First-principles data

| Crystal | Space group | Method | Result |
|---|---|---|---|
| In₂RhCo₃Ti₂ | P4₂/mcm | DFT-r2SCAN | volume of the conventional unit cell 231.7 Å³; number of formula units Z 2; volume per atom 14.48 Å³ |
| Hf3TiO8 | P-43m | r2SCANh | unit-cell volume 127.9 Å³; number of formula units Z 1 |
| ScYGa2N4 | Pm | DFT-PBEsol | volume of the unit cell (8 atoms) 107.6 Å³; volume per atom 13.45 Å³ |
| InAgGeO₄ | I4̄ | MACE-MPA-0 (machine-learned potential) | unit cell volume 243.3 Å³; number of formula units Z 2 |